Simulation summary

Within r2SCAN shifted to the HSE06 gap + spin-orbit coupling, BiAg3Te3 (R-3) is found to have a calculated E_onset − E_g of 0.12 eV, an energy at which direct absorption first reaches 10 per micrometre of 1.00 eV, an α at 589 nm (direct transitions only) of 54 per μm and a η_max of an ideal 0.5 μm thick solar cell (direct transitions only) of 25.2 %.
C12H12B2F4N4O (P21) was studied in r2SCAN+rVV10 shifted to the HSE06 gap, where its calculated E_onset − E_g equals 0.20 eV, its energy at which direct absorption first reaches 10 per micrometre equals 3.07 eV and its α at 589 nm (direct transitions only) equals 0.00 per μm.
Within r2SCAN+rVV10 shifted to the HSE06 gap, Be2Cs2AsP (Cm) is found to have a calculated E_onset − E_g of 0.43 eV, an energy at which direct absorption first reaches 10 per micrometre of 2.83 eV, an α at 589 nm (direct transitions only) of 0.00 per μm and a η_max of an ideal 0.5 μm thick solar cell (direct transitions only) of 7.8 %.
BiGaAl2Se6 (C2/c) was studied in r2SCAN+rVV10 shifted to the HSE06 gap, where its calculated E_onset − E_g equals 0.14 eV, its energy at which direct absorption first reaches 10 per micrometre equals 3.19 eV, its α at 589 nm (direct transitions only) equals 0.00 per μm and its η_max of an ideal 0.5 μm thick solar cell (direct transitions only) equals 8.3 %.
MoHf2CeO8 (Cmmm) was studied in r2SCAN+U shifted to the HSE06 gap, where its calculated E_onset − E_g equals 0.26 eV, its energy at which direct absorption first reaches 10 per micrometre equals 2.08 eV and its η_max of an ideal 0.5 μm thick solar cell (direct transitions only) equals 17.8 %.
Within r2SCAN+rVV10 shifted to the HSE06 gap, InSr2SbSe5 (Cmc21) is found to have a calculated E_onset − E_g of 0.65 eV, an energy at which direct absorption first reaches 10 per micrometre of 2.55 eV, an α at 589 nm (direct transitions only) of 0.74 per μm and a η_max of an ideal 0.5 μm thick solar cell (direct transitions only) of 14.1 %.
MnGa2Se4 (manganese gallium selenide) (I-42m) was studied in r2SCAN shifted to the HSE06 gap, where its calculated E_onset − E_g equals 0.13 eV, its energy at which direct absorption first reaches 10 per micrometre equals 3.24 eV, its α at 589 nm (direct transitions only) equals 1.3 per μm and its η_max of an ideal 0.5 μm thick solar cell (direct transitions only) equals 19.4 %.
In3LiAs2Se2 (P-4m2) was studied in r2SCAN+rVV10 shifted to the HSE06 gap, where its calculated E_onset − E_g equals 0.07 eV, its energy at which direct absorption first reaches 10 per micrometre equals 2.35 eV, its α at 589 nm (direct transitions only) equals 6.7 per μm and its η_max of an ideal 0.5 μm thick solar cell (direct transitions only) equals 30.5 %.
Within r2SCAN shifted to the HSE06 gap, Y4C2SeS (P-6m2) is found to have a calculated E_onset − E_g of 0.43 eV, an energy at which direct absorption first reaches 10 per micrometre of 1.25 eV, an α at 589 nm (direct transitions only) of 19 per μm and a η_max of an ideal 0.5 μm thick solar cell (direct transitions only) of 13.1 %.
BiTeCl (bismuth tellurochloride) (P3m1) was studied in r2SCAN+rVV10 shifted to the HSE06 gap, where its calculated E_onset − E_g equals 0.28 eV, its energy at which direct absorption first reaches 10 per micrometre equals 2.56 eV, its α at 589 nm (direct transitions only) equals 0.84 per μm and its η_max of an ideal 0.5 μm thick solar cell (direct transitions only) equals 18.6 %.
Within r2SCAN+rVV10 shifted to the HSE06 gap, TlAgTeBr6 (P312) is found to have a calculated E_onset − E_g of 0.26 eV, an energy at which direct absorption first reaches 10 per micrometre of 2.97 eV, an α at 589 nm (direct transitions only) of 0.00 per μm and a η_max of an ideal 0.5 μm thick solar cell (direct transitions only) of 9.6 %.
Tl2UTe2Br2 (P-1) was studied in r2SCAN+rVV10 shifted to the HSE06 gap, where its calculated E_onset − E_g equals 0.05 eV, its energy at which direct absorption first reaches 10 per micrometre equals 2.32 eV, its α at 589 nm (direct transitions only) equals 3.3 per μm and its η_max of an ideal 0.5 μm thick solar cell (direct transitions only) equals 29.9 %.
C24H16Cd2N18 (P-1) was studied in r2SCAN+rVV10 shifted to the HSE06 gap, where its calculated E_onset − E_g equals 0.14 eV, its α at 589 nm (direct transitions only) equals 0.00 per μm and its η_max of an ideal 0.5 μm thick solar cell (direct transitions only) equals 6.6 %.
PtSe2 (platinum diselenide) (R-3m) was studied in r2SCAN+rVV10 shifted to the HSE06 gap, where its calculated E_onset − E_g equals 0.58 eV, its energy at which direct absorption first reaches 10 per micrometre equals 1.84 eV, its α at 589 nm (direct transitions only) equals 35 per μm and its η_max of an ideal 0.5 μm thick solar cell (direct transitions only) equals 15.3 %.
Within r2SCAN+rVV10 shifted to the HSE06 gap, BaSe2 (I41/amd) is found to have a calculated E_onset − E_g of 0.58 eV, an energy at which direct absorption first reaches 10 per micrometre of 3.00 eV, an α at 589 nm (direct transitions only) of 0.86 per μm and a η_max of an ideal 0.5 μm thick solar cell (direct transitions only) of 13.4 %.
Within r2SCAN+rVV10 shifted to the HSE06 gap, PdRbPS4 (I4/mcm) is found to have a calculated E_onset − E_g of 0.62 eV, an energy at which direct absorption first reaches 10 per micrometre of 3.36 eV, an α at 589 nm (direct transitions only) of 0.00 per μm and a η_max of an ideal 0.5 μm thick solar cell (direct transitions only) of 2.7 %.
Within r2SCAN+rVV10 shifted to the HSE06 gap, PtKH2Cl8 (P-1) is found to have a calculated E_onset − E_g of 0.01 eV, an energy at which direct absorption first reaches 10 per micrometre of 1.67 eV, an α at 589 nm (direct transitions only) of 15 per μm and a η_max of an ideal 0.5 μm thick solar cell (direct transitions only) of 29.8 %.
Within r2SCAN+rVV10 shifted to the HSE06 gap, PtRb2Sb2 (Cmcm) is found to have a calculated E_onset − E_g of 0.08 eV, an energy at which direct absorption first reaches 10 per micrometre of 1.34 eV, an α at 589 nm (direct transitions only) of 36 per μm and a η_max of an ideal 0.5 μm thick solar cell (direct transitions only) of 30.5 %.
Within r2SCAN+rVV10 shifted to the HSE06 gap, CaSrPI (R3m) is found to have a calculated E_onset − E_g of 0.24 eV, an energy at which direct absorption first reaches 10 per micrometre of 2.90 eV, an α at 589 nm (direct transitions only) of 0.00 per μm and a η_max of an ideal 0.5 μm thick solar cell (direct transitions only) of 10.3 %.
Within r2SCAN+rVV10 shifted to the HSE06 gap, Sb2SeS2 (Pnma) is found to have a calculated E_onset − E_g of 0.16 eV, an energy at which direct absorption first reaches 10 per micrometre of 1.10 eV, an α at 589 nm (direct transitions only) of 35 per μm and a η_max of an ideal 0.5 μm thick solar cell (direct transitions only) of 21.7 %.
Sr14Sn3P12 (R3) was studied in r2SCAN+rVV10 shifted to the HSE06 gap, where its calculated E_onset − E_g equals 0.02 eV, its energy at which direct absorption first reaches 10 per micrometre equals 2.24 eV, its α at 589 nm (direct transitions only) equals 8.1 per μm and its η_max of an ideal 0.5 μm thick solar cell (direct transitions only) equals 27.9 %.
CdBi4S7 (Cm) was studied in r2SCAN shifted to the HSE06 gap + spin-orbit coupling, where its calculated E_onset − E_g equals 0.10 eV, its energy at which direct absorption first reaches 10 per micrometre equals 1.80 eV, its α at 589 nm (direct transitions only) equals 21 per μm and its η_max of an ideal 0.5 μm thick solar cell (direct transitions only) equals 26.7 %.
Within r2SCAN shifted to the HSE06 gap, Sn2PdBa3O9 (P-3m1) is found to have a calculated E_onset − E_g of 0.14 eV, an energy at which direct absorption first reaches 10 per micrometre of 2.79 eV, an α at 589 nm (direct transitions only) of 4.8 per μm and a η_max of an ideal 0.5 μm thick solar cell (direct transitions only) of 23.0 %.
GaLuSe2 (R-3m) was studied in r2SCAN+rVV10 shifted to the HSE06 gap, where its calculated E_onset − E_g equals 1.61 eV, its energy at which direct absorption first reaches 10 per micrometre equals 3.15 eV, its α at 589 nm (direct transitions only) equals 0.24 per μm and its η_max of an ideal 0.5 μm thick solar cell (direct transitions only) equals 4.4 %.